UHSe (P6̄m2, #187) was studied in r2SCAN, where its site magnetic moment (max.) equals 2.26 μ_B, its magnetisation μ0M equals 0.64 T and its energy of the lowest non-ferromagnetic order relative to the ferromagnetic state equals 26 meV per magnetic atom. GaFe₂AgTe₄ (I4̄2m, #121) was studied in r2SCAN+rVV10, where its highest phonon frequency ω_max equals 222 1/cm, its highest Γ-point LO phonon wavenumber equals 222 1/cm, its ⟨ωph⟩ equals 127 1/cm, its ΘD from the first moment of the phonon DOS equals 245 K, its maximum phonon gap equals 41 1/cm and its phonon zero-point energy EZP equals 23.7 meV atom⁻¹. PdCo₂Zr₈ (C2/m, #12) was studied in r2SCAN, where its volume equals 20.1 Å³ per atom. the AlOs(111) surface (Pm3̄m, #221) was studied in r2SCAN, where its work function equals 4.91 eV. Within r2SCAN, Ir₃MgLa₂Si₄ (P4̄m2, #115) is found to have a DOS(EF) of 0.54 per eV per atom. Within r2SCAN, BaPdO2 (Cmcm) (remark: has imaginary modes; without LO-TO splitting) is found to have a highest optical phonon frequency at Γ of 536 1/cm. Within r2SCAN, Pt₂Co₂Zr₇ (Imm2, #44) is found to have a volume-normalised absorption cross-section of a small spherical particle in water over 400–700 nm of 14 μm²/μm³ and a volume-normalised absorption cross-section of a small spherical particle in water over 700–1350 nm of 4.3 μm²/μm³. Within r2SCAN, MoNb₇Ti₂Te₁₂S₄ (P6̄m2, #187) (remark: the magnetic order is undecided) is found to have a magnetic moment per atom of 0.10 Bohr magnetons per atom. Within r2SCAN, Y4CuO7 (C2/m) (remark: has imaginary modes) is found to have a lowest phonon frequency ω_min (imaginary shown as negative) of -132 1/cm, a highest phonon frequency ω_max of 645 1/cm and a highest Γ-point LO phonon wavenumber of 645 1/cm. Within PBEsol, AgYO₂ (P6₃/mmc, #194) (at 16 GPa) is found to have a lowest zone-center optical phonon frequency (negative if imaginary) of -29.23 1/cm, an average ε∞ of 5.489, a directionally averaged long-wavelength refractive index of 2.343 and a signed birefringence (nε − nω) of -0.134. Ru₅MoSi₄ (P4/mmm, #123) was studied in r2SCAN, where its elastic stiffness c44 equals 83.15 GPa, its VRH Poisson's ratio equals 0.318, its longitudinal acoustic velocity (polycrystalline average) equals 6.895 km s⁻¹, its polycrystalline shear wave velocity equals 3.560 km s⁻¹ and its ΘD (elastic) equals 507.6 K. Cm2Zr2O7 (Fd-3m) was studied in HSE06, where its computed band gap equals 4.08 eV. Within HSE06, Bi₂DyNa₃Se₆ (C2/m, #12) (remark: 4f levels left out) is found to have a computed lowest direct bandgap of 2.66 eV. SrTl₃Cs₃Br₈ (R3̄m, #166) was studied in r2SCAN+rVV10, where its Cs-site Vzz equals -6.37 ×10²¹ V/m², its Cs-site field-gradient asymmetry parameter equals 0.09, its Cs quadrupolar coupling constant CQ (absolute value) equals 0.529 MHz, its highest NQR transition frequency for Cs equals 0.113 MHz, its Tl-site Vzz equals 3.86 ×10²¹ V/m² and its Tl-site field-gradient asymmetry parameter equals 0.36. Within r2SCAN, Ba2Mg2CuP3 (P63/mmc) (at 600 K) is found to have a median heat-carrier MFP of 4.6 nm, a median velocity of the phonons responsible for heat conduction of 2.4 km s⁻¹ and a median phonon lifetime (heat-carrying modes) of 3.2 ps. Within HSE06+SOC, valence-band holes in CuAg₂AsS₄ (I4̄, #82) is found to have a Seebeck coefficient α for a doping density of 1e+18/cm³ at 600 K of 712 μV/K, a Seebeck coefficient α for a doping density of 1e+19/cm³ at 600 K of 514 μV/K, a Seebeck coefficient α for a doping density of 1e+20/cm³ at 600 K of 319 μV/K and a Seebeck coefficient α for a doping density of 1e+21/cm³ at 600 K of 144 μV/K.